Simulation summary

When Ti₂Sm₂O₇ (space group Fd-3m, no. 227) is calculated with r²SCAN (remark: 4f moments left out), the magnetic moment is 0.00 μB/formula unit. When InNaSiO₃ (space group Cc, no. 9) is calculated with r²SCAN, the total magnetic moment per formula unit is 0.00 μB.